crystal, space group, functional, result
PbAu₈In₇Se₁₆, #81, HSEsol, conventional cell volume 1811 Å³; number of atoms in the cell 64; volume per atom 28.29 Å³
Li₂Sn₄Sb₃, #166, DFT (PBEsol), unit cell volume (hexagonal axes) 674.7 Å³; number of atoms in the cell 27
HfTi₄Cr₂N₇, #160, DFT (PBE), cell volume V (hexagonal axes) 407.6 Å³; number of formula units Z 3
IrSiGe, #31, DFT (PBEsol), unit cell volume (Z = 2) 96.89 Å³
Lu2(CN2)3, R32, r2SCAN+rVV10, "unit cell volume (hexagonal axes, 33 atoms) 494.3 Å³"
SnAl₄, #166, PET-OMat-S (machine-learned potential), unit cell volume (hexagonal axes) 287.9 Å³; number of formula units Z 3
cadmium germanium diphosphide (CdGeP₂), #160, DFT (PBEsol), "conventional cell volume (hexagonal axes, 12 atoms) 273.0 Å³; volume per atom 22.75 Å³"
yttrium pentaphosphide (YP₅), #11, GAM, unit cell volume 247.0 Å³; number of atoms in the cell 12
NaTaS₃, #161, SevenNet-0+D3(BJ) (machine-learned potential), "conventional cell volume (hexagonal axes, 30 atoms) 633.6 Å³"
CaCu5-type YCo₅, -, SevenNet-0 (machine-learned potential), unit cell volume 83.08 Å³; number of formula units Z 1; volume per atom 13.85 Å³
Fe2TiO5, P1, r2SCAN+U, unit cell volume (32 atoms) 366.7 Å³; volume per atom 11.46 Å³
YPd₂Ag₃, #191, r2SCAN meta-GGA, volume of the conventional unit cell 114.5 Å³; number of formula units Z 1
ordered Mg₀.₇₅Zn₀.₂₅Sb, #4, r2SCAN+rVV10, cell volume V (16 atoms) 433.4 Å³
Ta₄IrCu₃, #47, SevenNet-0 (machine-learned potential), cell volume V 122.5 Å³; number of formula units Z 1; volume per atom 15.31 Å³
HfPo, #225, r2SCAN+SOC, unit cell volume 216.9 Å³; number of atoms in the cell 8
BaP₃, #14, DFT (PBEsol), unit cell volume 387.0 Å³; number of formula units Z 4